When a neutral Se vacancy in GaMo4Te4Se4 in F-43m (Se-rich) is calculated with r²SCAN, the formation energy is 3.94 eV.
When a neutral N-on-P antisite in GaAl3N3P in Amm2 (64-atom cell, from the pure elements) is calculated with DFT-LDA (remark: doubtful: it includes the strain energy of another functional's geometry), the formation energy is -3.55 eV.
We ran vdW-DF-C09 on a neutral H interstitial in NbWMo2C2 in P21 (24-atom cell, from the pure elements) (remark: doubtful: it includes the strain energy of another functional's geometry) and found that its formation energy is -0.14 eV.
We ran GGA-PBEsol on a neutral Al vacancy (site 2 of 4) in Sc2GaAl5N8 in Cm (64-atom cell, from the pure elements) and found that its formation energy is 9.62 eV.
When a neutral vacant Te site (3-fold site) in SnTe8Ti4 in I-4m2, tetragonal (26-site supercell, all Δμ = 0 relative to the elemental phases) is calculated with DFT-LDA (remark: doubtful: it includes the strain energy of another functional's geometry), the formation energy is 3.67 eV.
We ran HSE on a neutral interstitial C atom in N7Nb3Ti4 in C2/m, monoclinic (42-site supercell, all Δμ = 0 relative to the elemental phases) (remark: doubtful: it includes the strain energy of another functional's geometry) and found that its formation energy is 4.61 eV.
We ran r²SCAN+D3(BJ) on a neutral vacant In site (site 3 of 3) in ordered In0.375Ga0.625Te0.125Se0.875 in P3m1, trigonal (48-site supercell, all Δμ = 0 relative to the elemental phases) and found that its formation energy is 2.50 eV.
When a neutral interstitial H atom in Hf2N in Pnnm, orthorhombic (in the nitrogen-rich limit, using a cell of 24 atoms) is calculated with r²SCAN+SOC (remark: doubtful: it includes the strain energy of another functional's geometry), the formation energy is -0.54 eV.
When a neutral vacant Ta site in CCo3Ta3 in Fd-3m, cubic (tantalum chemical potential at its upper limit) is calculated with r²SCAN, the formation energy is 3.38 eV.
When a neutral vacant N site (site 2 of 4) in CN4NbTi4 in R3m, rhombohedral (40-site supercell, all Δμ = 0 relative to the elemental phases) is calculated with GGA-PBEsol, the formation energy is 2.73 eV.
We ran DFT-LDA on a neutral interstitial B atom in AgMg2Y in Cmcm, orthorhombic (32-site supercell, all Δμ = 0 relative to the elemental phases) (remark: doubtful: it includes the strain energy of another functional's geometry) and found that its formation energy is 0.88 eV.
We ran r²SCAN on a neutral vacant S site in Bi2Rh3S2 in C2/m, monoclinic (sulfur chemical potential at its upper limit) and found that its formation energy is 2.36 eV.
When a neutral vacant Ag site (8-fold site) in Ag4Sr in I4/mmm, tetragonal (in the silver-rich limit, using a cell of 25 atoms) is calculated with r²SCAN+SOC, the formation energy is 0.42 eV.
When a neutral vacant La site in La5Nb2O12 in C2/m, monoclinic (4i, frac. coords. 0.31 0 0.67, μ_La at the La-rich limit) is calculated with r²SCAN (remark: Another defect let the crystal relax to a form that is 5 meV per atom lower, so the crystal is unstable at 0 K), the formation energy is 6.60 eV.
We ran PET-OMat-S (machine-learned potential) on a neutral vacant La site (next to 8 Cu and 4 Pd) in Cu3La2Pd in Fmmm, orthorhombic (36-site supercell, all Δμ = 0 relative to the elemental phases) and found that its formation energy is 3.30 eV.
We ran PET-OMat-S+D3(BJ) (machine-learned potential) on a neutral vacant Se site in ordered MoSSe0.5Te0.5 in P-6m2, hexagonal (36-site supercell, all Δμ = 0 relative to the elemental phases) and found that its formation energy is 3.15 eV.